First-principles data

Calculations on BaCoO<sub>6</sub>Se<sub>2</sub> in C2/c, #15 with r²SCAN+U yield a bulk modulus of 44 GPa.

Calculations on Mn<sub>2</sub>AuS<sub>4</sub> (manganese gold sulfide) in Fd-3m, #227 with r2SCAN yield a field gradient's asymmetry (S) of 0.00, a quadrupole coupling size (S) of 5.73 MHz and a highest NQR line (S) of 2.87 MHz.

With r2SCAN, we obtain for Y2ScIr2 in C2/m an absorption of a small sphere in water (400 to 700 nm) of 14 μm²/μm³ and an absorption of a small sphere in water (700 to 1350 nm) of 5.1 μm²/μm³.

With r²SCAN+rVV10, we obtain for Cl6InK2Rb in R3 a distance to the next valence band of 0.00 eV.

Calculations on intermetallic Mg<sub>6</sub>Pd<sub>2</sub>Zn in P-3m1, #164 with r2SCAN yield a reflectance (450 nm) of 72 %, a reflectance (550 nm) of 74 %, a reflectance (633 nm) of 73 % and a reflectance (650 nm) of 72 %.

Calculations on BSb in F-43m with r2SCAN yield a highest zone-centre vibration of the computed cell of 631.7 cm⁻¹.

Calculations on CaTiO<sub>3</sub> (calcium titanium oxide) in P2<sub>1</sub>/c, #14 with r2SCAN yield a mean phonon frequency (Ca) of 219 cm-1, a mean phonon frequency (Ti) of 352 cm-1 and a mean phonon frequency (O) of 425 cm-1.

With HSE06, we obtain for the (60-1) surface of As<sub>2</sub>O<sub>4</sub>Sr in C2, #5 (top layer As (out of SrAsO), then O, AsO, O, SrAsO, O, AsO, O, SrO (out of SrAsO) and SrAsO, from the bulk band edges) a surface electron affinity of 1.6 eV.

Calculations on F<sub>4</sub>Po in I4<sub>1</sub>/amd, #141 with r2SCAN yield an electron mass (in the ab plane) of 1.8 m_e and an electron mass (along c) of 3.7 m_e.

Calculations on Ag<sub>4</sub>O<sub>8</sub>SiSnZn<sub>2</sub> in P1, #1 (-1.6% (100) biaxial strain) with MACE-MPA-0 (machine-learned potential) yield a volume of 14 Å³ per atom.

With r2SCAN, we obtain for RbKCrO4 in P21/m a field gradient Vzz (Rb) of -1.51 ×10²¹ V/m², a field gradient's asymmetry (Rb) of 0.96, a quadrupole coupling size (Rb) of 4.86 MHz, a highest NQR line (Rb) of 2.78 MHz, a field gradient Vzz (K) of -2.20 ×10²¹ V/m² and a field gradient's asymmetry (K) of 0.70.

Calculations on intermetallic ReWCr<sub>10</sub> in P-1, #2 with r2SCAN yield a volume of 12 Å³ per atom.

With PBEsol, we obtain for half-Heusler AsIrTi in F-43m, #216 a density of 10.33 g/cm³ and an energy above competing phases of -9 meV/atom.

Calculations on Tl2ZnO2 in Ibam with r2SCAN yield an energy of formation of -0.9 eV per atom.

With r2SCAN, we obtain for YRh(BO3)2 in C2/c a net moment of 0.0 μB per atom.

Calculations on Mg<sub>7</sub>S<sub>2</sub>Se<sub>2</sub>Te<sub>3</sub> in R3m, #160 (-0.75% (11-20) biaxial strain) with HSE06 yield a lattice constant a of 4.273 Å, a lattice constant c of 73.54 Å, a density of 3.297 g/cm³, a mean distance to the nearest neighbour of 2.567 Å, a shortest distance from Se to its first shell of neighbours of 2.562 Å and a longest distance from Se to its first shell of neighbours of 2.602 Å.

Calculations on Zr<sub>4</sub>MoN<sub>4</sub> (zirconium molybdenum nitride) in I4/m, #87 with r2SCAN yield a volume of 13 Å³ per atom.

With r2SCAN, we obtain for SmAuGe in P63mc (remark: 4f levels left out) a computed band gap of 0.0 eV.

Calculations on intermetallic Ag<sub>6</sub>Au<sub>3</sub>In<sub>2</sub> in C2/m, #12 with r2SCAN yield a shear modulus of 24.0 GPa, a Young's modulus of 67.0 GPa, a Poisson ratio of 0.40, a density of 12.3 g/cm³, a hydrostatic bulk modulus of 108 GPa and a universal anisotropy index of 1.9.

With r2SCAN, we obtain for Mg2In6Bi in C2/m a plasma frequency of 6.70 eV, a rms Fermi velocity of 9.84 ×10⁵ m/s, a resistivity times mean free path of 11.7 ×10⁻¹⁶ Ω m², a lowest plasma frequency of 5.62 eV, a highest plasma frequency of 7.30 eV and a resistivity times mean free path along best axis of 9.91 ×10⁻¹⁶ Ω m².

Calculations on Rb<sub>4</sub>CuHg<sub>3</sub>F<sub>12</sub> (rubidium copper mercury fluoride) in I4/mmm, #139 with r²SCAN shifted to the HSE06 gap yield a refractive index at long wavelengths of 1.61, an electronic permittivity of 2.60, a refractive index at 589 nm of 1.65, a birefringence at long wavelengths of 0.023, a birefringence at 589 nm of 0.038 and a Abbe number of 21.

Calculations on ordered CdTe<sub>0.75</sub>Se<sub>0.25</sub> in Pmm2, #25 with HSE06 yield a computed band gap of 1.4 eV.

With r2SCAN, we obtain for intermetallic NiPdCuSn in F-43m, #216 a states at the Fermi level per eV per atom of its element (Ni 3d) of 0.67, a states at the Fermi level per eV per atom of its element (Pd 4d) of 0.24, a states at the Fermi level per eV per atom of its element (Cu 3d) of 0.12, a states at the Fermi level per eV per atom of its element (Sn 5s) of 0.061 and a states at the Fermi level per eV per atom of its element (Sn 5p) of 0.43.

With r2SCAN, we obtain for RhCuGa6 in Cmmm a unscreened plasma energy of free electrons of 6.21 eV, a least unscreened plasma energy over polarisations of 4.87 eV, a lowest plasmon of 14.69 eV, a plasmonic quality −ε1/ε2 at 633 nm of 0.60, a sunlight absorbed by an opaque piece of 31 % and a daylight through a 10 nm film of 25 %.